Calculations on InNaSe2 (R-3m, #166) ((0001) plane strained biaxially by +1.2%) with PBE+rVV10L yield a calculated band gap of 1.0 eV.

Calculations on NbKOBr4 (C2, #5) with r2SCAN+rVV10 yield a barrier height for layer gliding of 4.50 meV/Å^2.

With HSE06 hybrid DFT, we obtain for ZnLu2BaO5 (Immm, #71) a calculated E_g^dir of 4.50 eV.

Calculations on Li2MgHg (F-43m) with r2SCAN meta-GGA yield a magnetization M of 0.0 μ_B/atom.